First-principles data

PtLa2As2 [P63/mmc, no. 194] | r²SCAN+rVV10 | conventional cell volume 251.4 Å³ | number of formula units Z 2
Sn4AgPd [P4/mmm, no. 123] | DFT (PBEsol) | conventional cell volume (6 atoms) 141.3 Å³
Al3As2Sb [I-4m2, no. 119] | HSE06 hybrid DFT | conventional cell volume (Z = 2) 298.8 Å³
Rh7W [Fm-3m, no. 225] | rev-vdW-DF2 | conventional cell volume 445.7 Å³ | number of formula units Z 4 | volume per atom 13.93 Å³
Al35O3N33 [P3m1] | r2SCAN meta-GGA | conventional cell volume 746.9 Å³ | number of atoms in the cell 71 | volume per atom 10.52 Å³
Cu2LuRbP2 [P-3m1, no. 164] | r2SCAN meta-GGA | conventional cell volume (6 atoms) 122.2 Å³ | volume per atom 20.36 Å³
Ca3SbCl3 [Pm-3m, no. 221] | SCAN | conventional cell volume (Z = 1) 209.1 Å³ | volume per atom 29.87 Å³
CdMgS2 [P3m1, no. 156] | DFT (PBEsol) | conventional cell volume (4 atoms) 94.65 Å³